Q: What does DFT (r2SCAN) give for MnIr3Ga2 (space group Cmmm, orthorhombic)?
A: The heat of formation is -0.49 eV/atom.